DFT results

compound & space group & case & functional & remark & result \\
\hline
HfO$_2$(110) (Pca2$_1$) deposited on BeSe(110) (F-43m) & - & - & r²SCAN+rVV10 & - & ideal work of separation (W$_{sep}$) 1.70 J/m^2; d$_{min}$ (film–substrate) 1.61 Å; interface dipole Δ -3.25 eV \\
H3OBr & - & neutral Br vacancy in a sheet, 35-atom cell & r²SCAN+D3(BJ)-ATM & doubtful & conduction band minimum below the vacuum level 2.82 eV \\
O9 Te2 V2 & P2$_1$/c & interstitial Te, Δμ at the growth limit of lowest defect ΔH$_f$ & r²SCAN with HSE06 band edges & - & energy of defect formation with the Fermi level at the gap centre 0.96 eV \\
Ba2Au2Sn & C2/c & - & PBEsol & - & V/N 28.8 Å^3/atom \\
Al4 Ba6 O15 Sc2 & P2/c & Mg substituting for Al, 4g site at (0.25, 0.25, 0.05), under growth conditions most favorable to the defect & r²SCAN with HSE06 band edges & further charges may be stable & formation energy at the VBM for charge state +1 1.59 eV; formation energy at the VBM for charge state 0 1.08 eV; formation energy at the VBM for charge state -1 2.24 eV \\
Li2 Nb1 O6 Ta1 & R3 & N substituting for O, Wyckoff 9b, (x, y, z) = (0.05, 0.7, 0.28) & HSE06 & - & triple donor level (3+/2+) above E$_v$ 2.07 eV; triple donor level (3+/2+) below E$_c$ 3.09 eV \\
C$_{24}$H$_{32}$CoN$_{10}$O$_{10}$ & P-1 & - & r²SCAN+rVV10 & - & calculated band gap E$_g$ 1.88 eV \\
Zr2Co2Ga & Immm & - & r2SCAN & - & orbital-resolved DOS at E$_F$ for Zr 4d (eV⁻¹ per Zr atom) 0.87; orbital-resolved DOS at E$_F$ for Co 3d (eV⁻¹ per Co atom) 0.50; orbital-resolved DOS at E$_F$ for Ga 4s (eV⁻¹ per Ga atom) 0.015; orbital-resolved DOS at E$_F$ for Ga 4p (eV⁻¹ per Ga atom) 0.32 \\
TaPt2 & Cmcm & +1.5% uniaxial strain along [100] & MACE-MPA-0 (machine-learned potential) & - & lowest q = 0 optical phonon frequency ν$_{opt}$ (minus sign if imaginary) 48.44 1/cm \\
Ga6 Ni6 Y1 & Immm & - & r2SCAN & - & net magnetic moment μ 0.03 μB per atom \\
La5Bi4Te & Immm & - & r²SCAN+rVV10 & - & DOS at E$_F$ with SOC 0.31 per eV per atom \\
Ba3 Mg1 Sr1 & C2/m & - & r2SCAN & metallic, and in good metals electrons carry most of the heat & K/μ 1.71; v$_l$ 2.41 km s⁻¹; transverse wave speed c$_T$ 1.38 km s⁻¹; average sound velocity 1.54 km s⁻¹; Debye temperature T$_D$ 121 K; minimum lattice thermal conductivity κ$_{min}$ 0.20 W m-1 K-1 \\
Cu1 F6 Pb1 Rb2 & I4/m & - & r²SCAN+U & - & E$_{form}$ -2.53 eV atom⁻¹ \\
4H-SiC/a-PrYO$_3$ interface & - & - & dielectric-dependent PBE0 & a learned potential made the glass; 4f levels left out & calculated E$_g$,ins 5.38 eV \\
Li2 O2 Pd1 & Immm & - & r2SCAN & - & Li root mean square displacement (1D RMSD) at 0 K 0.082 Å; Pd root mean square displacement (1D RMSD) at 0 K 0.034 Å; O root mean square displacement (1D RMSD) at 0 K 0.054 Å \\
Cu1 Nb1 Pd1 & P-6m2 & - & r2SCAN & - & mean imaginary part of the interband dielectric function from 800 to 2500 nm 29 \\
Ba1 S2 Sn1 & Pm & - & r²SCAN+rVV10 & - & V$_{zz}$(Ba) 4.90 ×10²¹ V/m²; Ba quadrupolar asymmetry parameter η$_Q$ 0.89; magnitude of the Ba quadrupole coupling constant 28.0 MHz; highest zero-field quadrupole resonance frequency of the Ba nuclei 15.7 MHz; V$_{zz}$(Sn) -23.0 ×10²¹ V/m²; Sn quadrupolar asymmetry parameter η$_Q$ 0.17 \\
Al3BN4 & P-43m & -0.5% biaxial strain in the (110) plane & r2SCAN & - & lowest q = 0 optical phonon frequency ν$_{opt}$ (minus sign if imaginary) 349.7 1/cm; average ε$_∞$ 4.478; long-wavelength index of refraction (isotropic average) 2.116 \\
Zn0.4375Cd0.5625Se/MgSe on InP(001) & - & - & HSE06 with spin–orbit coupling & - & conduction band offset (MgSe relative to Zn$_{0.4375}$Cd$_{0.5625}$Se) 1.00 eV; valence band offset (Zn$_{0.4375}$Cd$_{0.5625}$Se relative to MgSe) 0.837 eV; calculated band gap of Zn$_{0.4375}$Cd$_{0.5625}$Se 1.68 eV; calculated band gap of MgSe 3.52 eV \\
Pd9In2Sb & P4/mmm & - & r2SCAN & - & CIE 1976 lightness 84; a* coordinate in CIELAB color space 0.00; CIELAB b* 2; chroma in the CIE L*a*b* colour space 2 \\
As1 Ca1 O8 P1 Sr2 & R3m & - & MACE-MPA-0 (machine-learned potential) & - & V/N 13.5 Å^3/atom \\
As1 B2 Ir5 Mg2 & P4/mbm & neutral Mg on the Ir site (14-fold site), 40-atom simulation cell, with respect to the elemental phases & r²SCAN+SOC & doubtful: it includes the strain energy of another functional's geometry & defect formation energy 0.79 eV \\
Ge1 Hf2 O8 Zr1 & I-42m & - & r2SCAN & - & V/N 10.9 Å^3/atom \\
NiRuGa2 & Fm-3m & - & r2SCAN & - & N(E$_F$) 0.44 per eV per atom \\
P7 Rh12 Sc2 & P-6 & - & r2SCAN & - & V/N 14.1 Å^3/atom \\
In4Se3S & P63mc & - & r²SCAN+rVV10 and r²SCAN & signs depend on the cell's orientation & piezoelectric constant e$_{15}$ -0.01 C/m2; piezoelectric constant e$_{31}$ 0.00 C/m2; piezoelectric constant e$_{33}$ -0.01 C/m2 \\
Fe2 Ni7 & P-62m & under biaxial strain of -2.4% in the (10-10) plane & PBEsol+DMFT & - & largest long-lived d-shell local moment in the paramagnetic state 2.329 Bohr magnetons; max. instantaneous d moment 2.636 Bohr magnetons \\
SrCuSF & P4/nmm & - & r2SCAN & - & density-of-states mass of conduction electrons 0.37 m₀; N$_C$ (300 K) 5.5e+18 cm⁻³; energy separation to the next conduction band 0.49 eV; hole mass 1.4 m₀; valence-band density-of-states effective mass 4.6 m₀; N$_v$ at room temperature 2.5e+20 cm⁻³ \\
Al1 B3 N4 & P-43m & uniaxial strain ε = -1.5% along [111] & CAM-B3LYP & - & calculated band gap E$_g$ 8.28 eV \\
Al1 Ca3 Si3 & C2/m & - & r2SCAN & - & plasma energy 1.60 eV; Fermi velocity v$_F$ (rms) 2.92 ×10⁵ m/s; product of electrical resistivity ρ and carrier mean free path λ 61.9 ×10⁻¹⁶ Ω m²; plasma frequency along the direction where it is lowest 1.32 eV; maximum plasma frequency 1.88 eV; product of bulk resistivity and mean free path (ρ$_{0λ}$) along the optimal axis 47.3 ×10⁻¹⁶ Ω m² \\
Hf2 In1 Zn3 & Fmmm & - & r2SCAN & - & hafnium 5d occupation number per atom 3.5; normalized first moment of the occupied Hf 5d projected density of states about E$_F$ -2.01 eV; zinc 3d occupation number per atom 9.9; normalized first moment of the occupied Zn 3d projected density of states about E$_F$ -7.45 eV; indium 5s occupation number per atom 1.2; normalized first moment of the occupied In 5s projected density of states about E$_F$ -6.68 eV \\
Cu1 Mg2 Pt9 & P4/mmm & - & r2SCAN & - & shear modulus 80.0 GPa; E-modulus 214 GPa; Poisson coefficient 0.34; mass per unit volume 17.3 g/cm^3; bulk modulus 217 GPa; universal elastic anisotropy index 0.43 \\